Computed values

According to r2SCAN, Cr$_{4}$RuIr in F-43m, cubic has an elastic constant (C11) of 460 GPa, an elastic constant (C12) of 221 GPa and an elastic constant (C44) of 171 GPa.